HSE predicts that hexagonal TaCoIr [P6₃/mmc, hexagonal] has a unit cell volume (Z = 2) of 81.80 Å³.

PET-OMat-S (machine-learned potential) predicts that cubic MoCoSi [F-43m, cubic] has a unit cell volume (12 atoms) of 170.6 Å³.

MACE-MPA-0 (machine-learned potential) predicts that cubic silver tetracyanoborate (AgBC₄N₄) [P-43m, cubic] has a unit cell volume of 185.4 Å³ and a number of atoms in the cell of 10.

r²SCAN gives orthorhombic NdZrCrB₆ [Pbam, orthorhombic] a unit cell volume (36 atoms) of 374.8 Å³ and a volume per atom of 10.41 Å³.